Calculated properties

crystal, symmetry, system, theory, remark, result
CuSbS3, R-3, "point defect Mg_Cu, growth conditions most conducive to defect formation", r2SCAN+rVV10 with HSE06 band edges, -, "formation energy (charge +1, Fermi level at VBM) -0.23 eV; formation energy (charge 0, Fermi level at VBM) 0.63 eV"
NiPuF6, R-3, -, r2SCAN+U, -, VB1–VB2 splitting in the spin channel of the VBM 0.19 eV; energy offset to the valence-band maximum of the other spin channel 1.21 eV
Sr6Si2O, P21/c, -, r2SCAN meta-GGA, -, hole effective mass at 7° from the c axis 1.3 m_e; mh* (∥ b) 3.2 m_e; effective mass of holes at 7° to the bc-plane normal 4.8 m_e
I4/mcm Ta2Si(101) grown on P4_2/nmc ZrO2(001), -, -, r2SCAN+rVV10, this method failed a lab check: work of separation, work per unit area to separate the interface into two free surfaces 2.17 J/m^2
AuNiSn, P-62m, -, r2SCAN meta-GGA, -, volume 17 Å³ per atom
Sr2CoO2Cl2, I4/mmm, calculated at 600 K, r2SCAN+U, -, cubic anharmonic force as a percentage of the harmonic force at classical thermal displacements 24; % of heat-carrying phonon scattering from 4ph processes 17; percentage contribution of tunneling to thermal conductivity 15
CuZnHgBSe4, I-4, -0.5% [100] uniaxial strain, r2SCAN meta-GGA, -, orientationally averaged effective hole mass (harmonic average) 0.386 m_e; strain-induced change in total energy 0.105 meV/atom; uniaxial stress σ (positive in tension) -0.290 GPa
Nb2RuAg, P4/mmm, using the Nb2RuNi cell parameters, HSE06 hybrid DFT, without LO-TO splitting, maximum zone-center phonon frequency (no LO-TO splitting) 289 cm⁻¹
Ba3Se2S, C2/c, -, HSE06 hybrid DFT, -, calculated minimum direct energy gap 3.06 eV; calculated SOC-corrected band gap 2.74 eV; calculated minimum direct band gap with spin-orbit coupling 2.92 eV
anti-PbCl2-type Rb2Te, -, -, r2SCAN+rVV10, -, highest lattice vibrational frequency 126 cm⁻¹; frequency of the uppermost LO branch as q → 0 126 cm⁻¹; first moment of the normalized phonon density of states 66 cm⁻¹; Debye temperature ΘD based on the mean phonon frequency ⟨ω⟩ 127 K; widest phononic band gap 0 cm⁻¹; ZPE 12.3 meV/atom
SnTaNbO6, P-31c, -, r2SCAN meta-GGA, -, m* of holes parallel to the (001) plane 0.67 m_e; hole eff. mass (c direction) 0.57 m_e
ZnBeS2, P-4m2, -, r2SCAN meta-GGA, -, G-modulus 48.8 GPa; Young's modulus 123 GPa; Poisson ratio 0.26; ρ_calc 3.40 g/cm3; bulk modulus (K) 87.4 GPa; universal elastic anisotropy index 0.52
CuPS4, C2/c, -, r2SCAN+rVV10, without LO-TO splitting, maximum zone-center phonon frequency (no LO-TO splitting) 611 cm⁻¹
PbZnBP2O9, P-1, -, r2SCAN meta-GGA, -, electron band mass 21.00 m_e
ordered W0.75Mo0.25Se2, P-6m2, -, HSE06 + spin-orbit coupling, -, equilibrium electron-hole pair density of the undoped crystal at 600 K 3.3e+14 cm^-3; equilibrium electron-hole pair density of the undoped crystal at 900 K 4.8e+16 cm^-3
SrAg2SiSSe3, P1, -, r2SCAN+SOC, -, volume 24 Å³ per atom